First-principles data

Mo5C2 (100) surface (#15)
functional: the study of adsorption in HSE06+D4 (starting from r2SCAN's structures)
adsorption energy of H by HSE06+D4: -0.72 eV
adsorption energy of Cl by HSE06+D4: -2.18 eV
adsorption energy of H less that of Cl by HSE06+D4: 1.47 eV

alpha-NaFeO2-type HfSrN2 (10-14) surface
functional: the study of adsorption in HSE06+D4 (starting from r2SCAN+rVV10's structures)
remark: at this coverage
adsorption energy of H by HSE06+D4: -0.18 eV